Calculations on tetragonal HfO₂ with r2SCAN yield a conventional cell volume of 66.54 Å³ and a number of atoms in the cell of 6.
With HSE06, we obtain for antiperovskite SnCa₃O (Pm-3m) a conventional cell volume of 112.5 Å³, a number of formula units Z of 1 and a volume per atom of 22.50 Å³.
Calculations on TlCs₂Cl₅ (I4mm) with r²SCAN0 yield a conventional cell volume (16 atoms) of 587.0 Å³.
Calculations on AlIn₂Ca₂As₃Te (P6₃mc) with r²SCAN+rVV10 yield a conventional cell volume (Z = 2) of 482.2 Å³.
Calculations on AlSiS₃ (P-31m) with HSE06 yield a conventional cell volume of 192.1 Å³ and a number of atoms in the cell of 10.
Calculations on Ag2Te3 (Fdd2) with r²SCAN+rVV10 yield a conventional cell volume (40 atoms) of 1194 Å³.
Calculations on Ni₄MgO₅ (P4/mmm) with PBE+U yield a conventional cell volume (20 atoms) of 188.6 Å³.
With WC, we obtain for ordered Ga₀.₂₅In₀.₇₅N (Pmm2) a conventional cell volume (8 atoms) of 114.2 Å³.
With rVV10, we obtain for K2Te (Fm-3m) a conventional cell volume (Z = 4) of 540.1 Å³.
With PBEsol, we obtain for Mg2KAlTe4 (I-42m) (remark: doubtful: it relaxed to a cell whose proportions differ from the given one's by over 8%) a conventional cell volume of 530.7 Å³ and a number of formula units Z of 2.
With LDA, we obtain for A15 IrNb₃ a conventional cell volume (Z = 2) of 130.3 Å³ and a volume per atom of 16.29 Å³.
Calculations on L12 Ru₃Nb with PET-OMAD-S (machine-learned potential) yield a conventional cell volume (4 atoms) of 57.07 Å³ and a volume per atom of 14.27 Å³.
With r²SCAN+rVV10, we obtain for Fr2CuI4 (P21/m) a conventional cell volume (Z = 2) of 613.9 Å³.
Calculations on Ta3Ru2Al (P4/mmm) with MACE-MPA-0 (machine-learned potential) yield a conventional cell volume of 98.39 Å³ and a number of atoms in the cell of 6.
Calculations on pyrochlore Hf₂La₂O₇ with HSE06 yield a conventional cell volume (Z = 8) of 1247 Å³.
With PBEsol, we obtain for Li₂CsF₃ (Immm) a conventional cell volume (Z = 2) of 159.5 Å³.
With PET-OMat-S+D3(BJ) (machine-learned potential), we obtain for Ta2O5 (Pmm2) a conventional cell volume (14 atoms) of 176.5 Å³.
With PET-MAD-S 1.6 (machine-learned potential), we obtain for TiN (I4/mmm) a conventional cell volume (4 atoms) of 38.15 Å³.
With PBEsol, we obtain for Ga₄Sc₃HfSb₄ (I4mm) a conventional cell volume (24 atoms) of 507.8 Å³ and a volume per atom of 21.16 Å³.
Calculations on MoRh2Al (P4/mmm) with SCAN+rVV10 yield a conventional cell volume (4 atoms) of 54.32 Å³ and a volume per atom of 13.58 Å³.
Calculations on Ni₂TiSi₂ (I4/mmm) with PBEsol yield a conventional cell volume (10 atoms) of 126.2 Å³.
Calculations on GaNb₄GeC₂ (P-6m2) with SG4 yield a conventional cell volume of 112.6 Å³ and a number of formula units Z of 1.
Calculations on ZrCaGeO₅ (C2/c) with r2SCAN yield a conventional cell volume of 428.9 Å³ and a number of atoms in the cell of 32.
With PET-OMat-S (machine-learned potential), we obtain for VZrSi₂ (Pmn2₁) a conventional cell volume of 123.6 Å³ and a number of atoms in the cell of 8.